Calculated properties

Formula  Space group  Method  Result
Mg4Au3Ga  P4/mmm  r2SCAN  unit cell volume 142.1 Å³; number of formula units Z 1
CoRhAl4  R-3m  PBE  unit cell volume (hexagonal axes, 18 atoms) 286.8 Å³